DFT results

Crystal, Space group, Theory, Remark, Result
Mn5O8, C2/m, Boltzmann equation in r²SCAN+U, without scattering by spins, "κL,max/κL,min at 300 K from the r²SCAN+U phonon BTE 1.72; lowest directional κL at 300 K (r²SCAN+U) 9.59 W/(m·K); directionally averaged κL at 300 K (BTE, r2SCAN+U) 13.73 W/(m·K)"
beta-CrPO4, -, Boltzmann equation in r²SCAN+U, without scattering by spins, "κL,max/κL,min at 300 K from the r²SCAN+U phonon BTE 1.38; minimum over directions of the lattice thermal conductivity κl at 300 K from Boltzmann transport using r2SCAN with a Hubbard U correction 29.49 W/(m·K); κl,avg at T = 300 K from r²SCAN+U 33.36 W/(m·K)"
heterosite FePO4, -, Boltzmann equation in r²SCAN+U, without scattering by spins, "κL,max/κL,min at 300 K from the r²SCAN+U phonon BTE 1.23; minimum over directions of the lattice thermal conductivity κl at 300 K from Boltzmann transport using r2SCAN with a Hubbard U correction 7.62 W/(m·K); κl,avg at T = 300 K from r²SCAN+U 8.33 W/(m·K)"